First-principles data

Q: What does DFT (r2SCAN) give for Y2Sc8AlGaN12 [Cm]?
A: The volume of the unit cell is 550.9 Å³, the number of atoms in the cell is 48 and the volume per atom is 11.48 Å³.

Task: estimate the r2SCAN+U result for Cu2 La2 O5 [C2/m].
Answer: volume of the unit cell 253.6 Å³ and number of formula units Z 2

Task: estimate the DFT (r2SCAN) result for Mn1 Pt6 U1 [P4/mmm].
Answer: volume of the unit cell (Z = 1) 131.2 Å³

Task: estimate the DFT (r2SCAN) result for PbCl2-type cadmium difluoride.
Answer: volume of the unit cell 144.8 Å³, number of atoms in the cell 12 and volume per atom 12.07 Å³

Q: What does DFT (PBEsol) give for Pb4 Se5 Zn1 [I4/mmm]?
A: The volume of the unit cell is 537.5 Å³ and the number of formula units Z is 2.

Q: What does r2SCAN+U give for Li1 Nb1 Ni1 O4 [P4322]?
A: The volume of the unit cell is 309.1 Å³, the number of atoms in the cell is 28 and the volume per atom is 11.04 Å³.

Q: What does SevenNet-l3i5 (machine-learned potential) give for MgFeO3 [R-3]?
A: The volume of the unit cell (hexagonal axes) is 313.5 Å³ and the number of atoms in the cell is 30.

Task: estimate the Stillinger-Weber (force field) result for CdZn2S3 [R3].
Answer: volume of the unit cell (hexagonal axes, Z = 6) 771.8 Å³

Task: estimate the DFT (r2SCAN) result for Bi7Ru16SbO48 [P-31m].
Answer: volume of the unit cell 896.4 Å³, number of formula units Z 1 and volume per atom 12.45 Å³

Q: What does DFT (r2SCAN) give for rutile niobium(IV) oxide [P42/mnm]?
A: The volume of the unit cell (6 atoms) is 70.63 Å³.

Q: What does MACE-MPA-0 (machine-learned potential) give for Ba1 O6 Pb1 Zr2 [I4mm]?
A: The volume of the unit cell is 306.8 Å³ and the number of formula units Z is 2.

Q: What does DFT (r2SCAN) give for As3 Bi4 In7 [R3m]?
A: The volume of the unit cell (hexagonal axes, 42 atoms) is 1429 Å³ and the volume per atom is 34.02 Å³.

Q: What does r2SCAN+rVV10 give for chalcopyrite magnesium germanium diphosphide?
A: The volume of the unit cell (16 atoms) is 350.1 Å³.

Task: estimate the DFT (r2SCAN) result for Al3As2Sb [C222].
Answer: volume of the unit cell 599.1 Å³, number of atoms in the cell 24 and volume per atom 24.96 Å³

Task: estimate the DFT (r2SCAN) result for As1 Cu1 Se1 Te1 [P21/c].
Answer: volume of the unit cell 424.6 Å³ and number of formula units Z 4

Task: estimate the mBEEF result for Co1 Pd2 Zn1 [P4mm].
Answer: volume of the unit cell 54.13 Å³ and number of formula units Z 1

Q: What does DFT (PBEsol) give for Al3 Bi4 Ga1 O12 [P2]?
A: The volume of the unit cell is 267.7 Å³, the number of formula units Z is 1 and the volume per atom is 13.38 Å³.

Q: What does DFT (r2SCAN) give for B2 Fe1 Re1 [Amm2]?
A: The volume of the unit cell (8 atoms) is 72.87 Å³ and the volume per atom is 9.109 Å³.

Task: estimate the r2SCANh result for Zn8Ga15RuO32 [R-3m].
Answer: volume of the unit cell (hexagonal axes) 1727 Å³ and number of formula units Z 3

Q: What does hybrid DFT (HSE06) give for BaGeSiO5 [P21/c]?
A: The volume of the unit cell (Z = 4) is 511.0 Å³.

Task: estimate the HSEsol result for Nb2Mo2Cr6CoNi [P2/m].
Answer: volume of the unit cell 150.1 Å³ and number of formula units Z 1

Task: estimate the SOGGA11 result for Mg2TaIn [P4/mmm].
Answer: volume of the unit cell 82.77 Å³, number of formula units Z 1 and volume per atom 20.69 Å³

Q: What does rVV10 give for Br2 Lu2 Pb1 [R-3m]?
A: The volume of the unit cell (hexagonal axes) is 457.4 Å³ and the number of atoms in the cell is 15.

Task: estimate the HSE06+D3 result for TeSe2 [C2].
Answer: volume of the unit cell (Z = 2) 183.2 Å³ and volume per atom 30.53 Å³

Q: What does r2SCAN+rVV10 give for PbBi2Sc2SnO12 [Cmm2]?
A: The volume of the unit cell is 462.2 Å³, the number of formula units Z is 2 and the volume per atom is 12.84 Å³.

Q: What does mBEEF give for C1 N1 P2 Ti4 [P-3m1]?
A: The volume of the unit cell (8 atoms) is 97.96 Å³.

Q: What does GFN1-xTB (tight binding) give for Ge1 Si3 [P-4m2]?
A: The volume of the unit cell is 90.22 Å³ and the number of formula units Z is 1.

Q: What does DFT-LDA give for Al1 As2 B3 N2 [P3m1]?
A: The volume of the unit cell (Z = 1) is 98.21 Å³ and the volume per atom is 12.28 Å³.

Q: What does revTPSS give for Re3Si [Fm-3m]?
A: The volume of the unit cell is 222.6 Å³ and the number of atoms in the cell is 16.

Q: What does revTPSS give for Al8 Cu4 Dy1 [I4/mmm]?
A: The volume of the unit cell is 386.6 Å³ and the number of formula units Z is 2.

Task: estimate the DFT (r2SCAN) result for Hf1 Mg1 O6 Sc2 [R3].
Answer: volume of the unit cell (hexagonal axes, 30 atoms) 347.3 Å³

Q: What does DFT (r2SCAN) give for N3 Nb1 Ti2 [Immm]?
A: The volume of the unit cell (12 atoms) is 118.9 Å³ and the volume per atom is 9.910 Å³.